First-principles data

According to r²SCAN+rVV10, Bi3Te2S (space group P-3m1) has a bismuth 6s occupation number per atom of 1.9, an occupied Bi 6s band centre relative to E_F of -11.05 eV, a bismuth 6p occupation number per atom of 2.7, a tellurium 5s occupation number per atom of 1.9, an occupied Te 5s band centre relative to E_F of -11.37 eV and a tellurium 5p occupation number per atom of 4.3. According to r²SCAN+rVV10, Ag3CuS2 (space group R-3m) has a silver 4d occupation number per atom of 9.8, a VBM-referenced center of mass of the occupied Ag 4d partial DOS of -3.40 eV, a copper 3d occupation number per atom of 9.7, a VBM-referenced center of mass of the occupied Cu 3d partial DOS of -1.40 eV, a sulfur 3p occupation number per atom of 4.9 and a VBM-referenced center of mass of the occupied S 3p partial DOS of -3.35 eV. According to r²SCAN+U, La2CuRuO6 (space group P-1, no. 2) has a ruthenium 4d occupation number per atom of 5.8, a VBM-referenced center of mass of the occupied Ru 4d partial DOS of -4.00 eV, an oxygen 2p occupation number per atom of 4.9 and a VBM-referenced center of mass of the occupied O 2p partial DOS of -4.01 eV. At the r²SCAN level, NiRh4Ge2 (space group R-3m, no. 166) shows a nickel 3d occupation number per atom of 8.7, an occupied Ni 3d band centre relative to E_F of -2.33 eV, a rhodium 4d occupation number per atom of 8.4, an occupied Rh 4d band centre relative to E_F of -2.68 eV, a germanium 4s occupation number per atom of 1.4 and an occupied Ge 4s band centre relative to E_F of -9.63 eV. According to r²SCAN, Ba2Ag6ZnSn (space group R-3m) has a barium 5p occupation number per atom of 6.0, an occupied Ba 5p band centre relative to E_F of -14.49 eV, a silver 4d occupation number per atom of 9.9, an occupied Ag 4d band centre relative to E_F of -4.95 eV, a zinc 3d occupation number per atom of 10 and an occupied Zn 3d band centre relative to E_F of -7.64 eV. At the r²SCAN level, Hf3NiIr2GaAl2 (space group Amm2) shows a gallium 4s occupation number per atom of 1.1, an occupied Ga 4s band centre relative to E_F of -7.05 eV, a gallium 4p occupation number per atom of 2.5, an occupied Ga 4p band centre relative to E_F of -3.23 eV, an aluminum 3p occupation number per atom of 2.4 and an occupied Al 3p band centre relative to E_F of -3.25 eV. At the r²SCAN level, LaFe2SiC (space group Cmcm, no. 63) shows a lanthanum 5d occupation number per atom of 2.3, a lanthanum 4f occupation number per atom of 0.2, an occupied La 4f band centre relative to E_F of -2.10 eV, an iron 3d occupation number per atom of 6.7, an occupied Fe 3d band centre relative to E_F of -2.72 eV and a silicon 3p occupation number per atom of 3.1. According to r²SCAN+U, Cr2O3 (space group Ia-3) has a chromium 3d occupation number per atom of 4.1, a VBM-referenced center of mass of the occupied Cr 3d partial DOS of -2.83 eV, an oxygen 2p occupation number per atom of 5.0 and a VBM-referenced center of mass of the occupied O 2p partial DOS of -4.39 eV. At the r²SCAN level, Mg3Zr2Ti2 (space group Cmmm) shows a zirconium 4d occupation number per atom of 3.4, an occupied Zr 4d band centre relative to E_F of -1.61 eV, a titanium 3d occupation number per atom of 2.8 and an occupied Ti 3d band centre relative to E_F of -1.21 eV. According to r²SCAN, ZrCrCo4 (space group F-43m, no. 216) has a zirconium 4d occupation number per atom of 3.3, an occupied Zr 4d band centre relative to E_F of -2.53 eV, a chromium 3d occupation number per atom of 5.0, an occupied Cr 3d band centre relative to E_F of -1.55 eV, a cobalt 3d occupation number per atom of 7.7 and an occupied Co 3d band centre relative to E_F of -2.73 eV. At the r²SCAN+rVV10 level, Ba2MgPd3Sb4 (space group P-4m2) shows an antimony 5p occupation number per atom of 4.0 and an occupied Sb 5p band centre relative to E_F of -2.89 eV. At the r²SCAN+rVV10 level, Cs2Ag2PaSe4 (space group C2/m) shows a cesium 5p occupation number per atom of 6.0, a VBM-referenced center of mass of the occupied Cs 5p partial DOS of -9.53 eV, a silver 4d occupation number per atom of 9.8, a VBM-referenced center of mass of the occupied Ag 4d partial DOS of -4.52 eV, a protactinium 6d occupation number per atom of 2.4 and a protactinium 5f occupation number per atom of 1.9.